Simulation summary

1. trigonal Na2TiF6 (space group P321, #150): DFT (r2SCAN) me* along c 37 m₀
2. tetragonal HgGeSb2(2 1 1) surface (space group I-42d, #122): r²SCAN+rVV10 surface formation energy 0.52 J/m2
3. monoclinic NaNi2Mo2O10H3 (space group C2/m, #12): r²SCAN+U b-axis hole effective mass 1.4 m₀, hole effective mass mh* at 8° from the (100) normal 18 m₀
4. monoclinic K3NpZr2S6 (space group C2/m, #12): DFT (r2SCAN) dNN(Zr–S) 2.61 Å, dNN(Np–S) 2.78 Å, dNN(K–S) 3.05 Å
5. SrI2 (space group R-3m): GW (G₀W₀@PBE) calculated VBM–CBM gap 5.70 eV
6. I-42m Zr3GeO8(001) on P42/nmc HfO2(001): r²SCAN+rVV10 with HSE06 band edges barrier height for holes going from Zr3GeO8 to HfO2 0.00 eV, barrier height for electrons going from HfO2 to Zr3GeO8 -0.59 eV
7. Nd2MoTe3O12 (space group Pnma): r²SCAN+rVV10 (remark: 4f levels left out) E_above_hull 0.0 meV/atom, calculated density 6.01 g/cm³, formation energy per atom including spin-orbit coupling -2.199 eV/atom
8. FeRh5Cu2 (space group I4/mmm): DFT (r2SCAN) E_form -0.01 eV/atom
9. tetragonal AgCuAl2S4 (space group I-42m, #121): r²SCAN+rVV10 E_form -0.90 eV/atom
10. monoclinic MgSnSb (space group Cm, #8): r²SCAN+rVV10 density of states at the Fermi level 0.034 per eV per atom
11. monoclinic MnP2O6 (space group C2/c, #15): r²SCAN+U E_above_hull 0.0 meV/atom, calculated density 3.24 g/cm³; vs measured: MnP2O6 (amorphous): density = 2.92 g/cm³ (melt-quenched glass)
12. cubic ScIr3B (space group Pm-3m, #221): the Boltzmann equation for a metal (on r²SCAN's electron-phonon coupling, with PBEsol's spin-orbit correction) r2SCAN electron mean free path at 300 K, including any spin-orbit correction 4.7 nm, resistivity due to phonon scattering at 300 K, calculated with the r2SCAN functional and any correction for spin-orbit interaction 31.44 μΩ cm, electrical resistivity of a square nanowire 8 nm wide at 300 K (r2SCAN, with any SOC correction) 49.9 μΩ cm, electron Drude lifetime τD at T = 300 K from r2SCAN, with spin–orbit correction if any 9.7 fs, ratio of worst-direction to best-direction resistivity in r2SCAN, after any SOC correction 1.00, electrical resistivity due to phonon scattering at 300 K in the direction of highest conductivity (r²SCAN plus any spin-orbit coupling correction) 31.44 μΩ cm